| Formula | Space group | Case | Theory | Result |
|---|---|---|---|---|
| RbO2Cl | Cmcm | +1% biaxial strain in the (001) plane | r2SCAN+D4 | lowest optical-branch frequency at the BZ center (negative for an imaginary mode) 25.47 1/cm; mean electronic dielectric constant ε∞ 2.463; directionally averaged long-wavelength refractive index 1.569 |
| rhombohedral KNa2Au3SbP | R3m, No. 160 | - | PET-OMat-S+D3(BJ) (machine-learned potential) | lowest optical-branch frequency at the BZ center (negative for an imaginary mode) 37.26 1/cm |
| orthorhombic CdZnHg2STe3 | Amm2, No. 38 | - | PET-OMat-S (machine-learned potential) | lowest optical-branch frequency at the BZ center (negative for an imaginary mode) 19.51 1/cm |
| rhombohedral In3AlO6 | R3, No. 146 | - | DFT-PBEsol | lowest optical-branch frequency at the BZ center (negative for an imaginary mode) 132.2 1/cm |
| tetragonal Ni2AgAl3 | P4/mmm, No. 123 | - | PET-OMat-S (machine-learned potential) | lowest optical-branch frequency at the BZ center (negative for an imaginary mode) 73.80 1/cm |
| CrB-type ScSi | Cmcm | - | DFT-r2SCAN | lowest optical-branch frequency at the BZ center (negative for an imaginary mode) 192.1 1/cm |
| LaMoN3 | Pmc21 | +1.6% uniaxial strain along [010], other dimensions held | DFT-r2SCAN | lowest optical-branch frequency at the BZ center (negative for an imaginary mode) 52.65 1/cm; mean electronic dielectric constant ε∞ 10.80; directionally averaged long-wavelength refractive index 3.286 |
| tetragonal Ba2OPo | P4/nmm, No. 129 | - | DFT-HSE06 | lowest optical-branch frequency at the BZ center (negative for an imaginary mode) 31.37 1/cm |
| K2ThBr6 | P-31m | -1% uniaxial strain along [11-20] | HSE06+D3(BJ) | lowest optical-branch frequency at the BZ center (negative for an imaginary mode) -29.15 1/cm |
| anti-CdI2-type Ti2O | P-3m1 | +1% uniaxial strain along [1-100] | DFT (LDA) | lowest optical-branch frequency at the BZ center (negative for an imaginary mode) 158.4 1/cm |
| tetragonal Mn3Fe4 | I4/mmm, No. 139 | - | PET-OMat-S (machine-learned potential) | lowest optical-branch frequency at the BZ center (negative for an imaginary mode) 121.5 1/cm |
| cubic TiMo3 | Fm-3m, No. 225 | - | rev-vdW-DF2 | lowest optical-branch frequency at the BZ center (negative for an imaginary mode) 203.4 1/cm |